DFT results

crystal & space group & system & theory & total magnetic moment of the cell with one extra H atom relative to the pristine cell [μB] \\
\hline
Co2FeSi & Fm-3m & interstitial H & DFT (r2SCAN) & 0.37 \\